DFT results

At the HSE06+SOC level, Sc2OSe2 [C2/m] shows a undoped Seebeck coefficient (best conducting, 900 K) of 262 μV/K, a undoped Seebeck coefficient (second, 900 K) of -461 μV/K and a undoped Seebeck coefficient (third, 900 K) of 664 μV/K. At the r²SCAN level, CaSnWO6 [P312] shows a net magnetic moment of 0.0 μB/atom. According to r²SCAN, CCaCsFO$_{3}$ [P$\bar{6}$2m] has a largest Pockels coefficient of 1.78 pm/V, a largest n3r of 7.47 pm/V and a largest n3r over the permittivity along the field of 1.06 pm/V. At the GGA-PBEsol level, CuGaTi$_{4}$ [I422] (remark: without LO-TO splitting) shows a highest zone-center phonon frequency of 349 cm-1.